Calculated properties

| formula | symmetry | functional | remark | result |
|---|---|---|---|---|
| Cu4RhMo | #216 | HISS | - | cell volume (Z = 4) 295.5 Å³; volume per atom 12.31 Å³ |
| Sr2PdAu3Ge4 | C222 | r2SCAN | - | unit-cell volume (20 atoms) 420.5 Å³; volume per atom 21.03 Å³ |
| KV2O4(IO3)3 | Ima2 | rVV10 | - | unit cell volume (76 atoms) 1154 Å³ |
| Ta3CSe3 | #148 | rVV10 | - | volume of the unit cell (hexagonal axes) 796.8 Å³; number of formula units Z 6 |
| hexagonal VB2 | - | TM | - | unit cell volume 23.16 Å³; number of formula units Z 1 |
| MgBa2F6 | #139 | r²SCAN0 | - | unit cell volume (Z = 2) 263.0 Å³ |
| Al3Ru4Ge | #47 | HSE06 | - | cell volume V 105.1 Å³; number of formula units Z 1 |
| Pt8Ru2Ni | #12 | r2SCAN | - | unit-cell volume 322.3 Å³; number of formula units Z 2; volume per atom 14.65 Å³ |
| Ga2Cu8ScGd | #115 | PET-OMat-S (machine-learned potential) | - | unit-cell volume 175.1 Å³; number of formula units Z 1; volume per atom 14.59 Å³ |
| ScCo2Si2 | I4/mmm | PBEsol | - | conventional cell volume 132.6 Å³; number of formula units Z 2 |
| Mg2VO3 | Immm | r2SCAN | - | unit cell volume (12 atoms) 114.0 Å³ |
| PdAs2 | #15 | LDA | - | unit cell volume (12 atoms) 225.3 Å³ |
| Cu4NiCo | #123 | MACE-MPA-0 (machine-learned potential) | - | unit cell volume (6 atoms) 69.61 Å³; volume per atom 11.60 Å³ |
| Ag3PO4 | P-43n | LDA | - | volume of the unit cell 203.7 Å³; number of atoms in the cell 16 |
| CuNbTaHf | #216 | r2SCAN | - | volume of the unit cell 275.6 Å³; number of atoms in the cell 16; volume per atom 17.23 Å³ |
| FeNbAs | #189 | LDA | not the ground state | cell volume 120.6 Å³; number of formula units Z 3; volume per atom 13.39 Å³ |
| TaTiO4 | #65 | PBEsol | - | conventional cell volume 133.3 Å³; number of atoms in the cell 12 |
| VTiSnN4 | #36 | PET-OMat-S (machine-learned potential) | - | unit-cell volume 294.2 Å³; number of formula units Z 4 |
| InIr5Lu2B2 | #127 | r2SCAN | - | cell volume V 292.4 Å³; number of formula units Z 2; volume per atom 14.62 Å³ |
| MnP | #194 | PET-OMat-S (machine-learned potential) | not the ground state | volume of the conventional unit cell (Z = 2) 50.84 Å³ |
| NiTc6Mo | #187 | r2SCAN | - | unit cell volume (8 atoms) 111.7 Å³; volume per atom 13.96 Å³ |
| MgNi6As3P | P-6m2 | r2SCAN | - | volume of the conventional unit cell 141.6 Å³; number of atoms in the cell 11 |
| CdP2 | Pna21 | r²SCAN+rVV10 | - | cell volume (12 atoms) 277.1 Å³ |
| Zn2ScAl3O8 | Cm | MACE-MPA-0 (machine-learned potential) | - | unit cell volume 302.9 Å³; number of atoms in the cell 28; volume per atom 10.82 Å³ |